Computed values

formula & symmetry & theory & result \\
\hline
CaGd$_2$ThAs$_4$ & Cmmm & r2SCAN+rVV10 & cell volume (16 atoms) 419.0 Å³ \\
tin monosulfide (SnS) & Pnma & PBEsol & unit cell volume (Z = 4) 187.3 Å³ \\
zincblende indium phosphide & F$\bar{4}$3m & PBE+D3 & conventional cell volume (8 atoms) 206.4 Å³ \\
GaCrS$_2$ & R$\bar{3}$m & PBE & conventional cell volume (hexagonal axes, Z = 3) 221.0 Å³ \\
Ni2CuMg3 & P-3m1 & r2SCAN & cell volume V 85.05 Å³; number of formula units Z 1 \\
CuHgCdInS$_4$ & I$\bar{4}$ & r2SCAN+rVV10 & cell volume V 368.3 Å³; number of formula units Z 2; volume per atom 23.02 Å³ \\
SrRu6AlAs3 & P-6m2 & PBE & unit-cell volume 175.4 Å³; number of formula units Z 1 \\
Au4AgGa & Cmmm & HSE06 & conventional cell volume 207.7 Å³; number of atoms in the cell 12 \\